Computed values

| Formula | Symmetry | Method | Remark | Result |
|---|---|---|---|---|
| ZnBeSe2 | Cm | DFT (r2SCAN) | - | volume of the conventional unit cell (16 atoms) 317.1 Å³ |
| EuGa2 | #191 | DFT (r2SCAN) | - | volume of the conventional unit cell 71.25 Å³; number of atoms in the cell 3; volume per atom 23.75 Å³ |
| Sn2GeSiSe8 | Cmm2 | DFT (PBEsol) | - | volume of the conventional unit cell 592.6 Å³; number of atoms in the cell 24; volume per atom 24.69 Å³ |
| VRh3 | #194 | DFT (PBEsol) | - | volume of the conventional unit cell 105.7 Å³; number of formula units Z 2 |
| TiMoN2 | #187 | DFT (PBEsol) | - | volume of the conventional unit cell 38.59 Å³; number of atoms in the cell 4 |
| Na5Ti3O8 | #22 | r2SCAN+U | - | volume of the conventional unit cell (Z = 4) 689.9 Å³ |
| SrCuCrF6 | #163 | PBE+U | - | volume of the conventional unit cell (Z = 2) 273.6 Å³ |
| CoO(OH) | #160 | DFT (r2SCAN) | - | volume of the conventional unit cell (hexagonal axes) 92.28 Å³; number of atoms in the cell 12 |
| VCl2 | #58 | r2SCAN+rVV10 | - | volume of the conventional unit cell 122.4 Å³; number of atoms in the cell 6 |
| Na5F4Br | I4/m | r2SCAN+D3(BJ) | - | volume of the conventional unit cell 298.1 Å³; number of formula units Z 2 |
| Rb2K2SeS | #31 | r2SCAN+D3(BJ)-ATM | - | volume of the conventional unit cell 401.8 Å³; number of formula units Z 2 |
| Ta3W | Cmmm | DFT (r2SCAN) | - | volume of the conventional unit cell (Z = 2) 140.1 Å³; volume per atom 17.52 Å³ |
| TbMo2SbO9 | #15 | DFT (r2SCAN) | - | volume of the conventional unit cell (Z = 8) 1631 Å³; volume per atom 15.68 Å³ |
| HfZr2SnO8 | #21 | DFT (PBEsol) | - | volume of the conventional unit cell (24 atoms) 336.4 Å³ |
| HfZr2GeO8 | #8 | SevenNet-0 (machine-learned potential) | - | volume of the conventional unit cell (24 atoms) 330.8 Å³ |
| TaNi2 | #139 | EAM (force field) | doubtful: it relaxed to a cell whose proportions differ from the given one's by over 8% | volume of the conventional unit cell 76.38 Å³; number of atoms in the cell 6 |
| Li3Ho2Bi3 | #166 | DFT (PBE) | - | volume of the conventional unit cell (hexagonal axes, 24 atoms) 594.0 Å³ |
| Al2SnI4Br2 | #1 | r2SCAN+D3(BJ) | - | volume of the conventional unit cell (9 atoms) 345.4 Å³ |
| SrPtIn4 | #63 | DFT (r2SCAN) | - | volume of the conventional unit cell (Z = 4) 590.6 Å³ |
| CsAgHg2I6 | #1 | r2SCAN+rVV10 | - | volume of the conventional unit cell 408.3 Å³; number of atoms in the cell 10; volume per atom 40.83 Å³ |
| LiCdInS2 | #160 | DFT (PBEsol) | - | volume of the conventional unit cell (hexagonal axes) 321.3 Å³; number of formula units Z 3; volume per atom 21.42 Å³ |
| InBr | #225 | DFT (r2SCAN) | - | volume of the conventional unit cell (Z = 4) 291.0 Å³ |
| In5P2As3 | #44 | DFT (PBEsol) | - | volume of the conventional unit cell 541.5 Å³; number of formula units Z 2 |
| SrCl2 | #58 | SevenNet-l3i5 (machine-learned potential) | doubtful | volume of the conventional unit cell (6 atoms) 205.7 Å³ |